First-principles data

When Sr2Ru2NiIrAs4 [C222] is calculated with DFT (LDA), the density of states within about 0.2 eV of the Fermi energy is 0.578 states/eV per atom. We ran SOGGA11 on hexagonal Hf₄ZnGaO₂ [P6̄m2] and found that its density of states within about 0.2 eV of the Fermi energy is 0.636 states/eV per atom. When an orthorhombic BaSr₂Pd₂(100) slab [Cmc2₁] (8.9 Å film) is calculated with DFT-HSE06, the density of states within about 0.2 eV of the Fermi energy is 0.432 states/eV per atom. When a tetragonal FeCo₂Pt(100) slab [I4̄m2] (5.4 Å film) is calculated with DFT-HSE06, the density of states within about 0.2 eV of the Fermi energy is 0.321 states/eV per atom, the spin polarization P close to the Fermi level is -22.80 % and the largest on-site spin moment is 3.498 μB.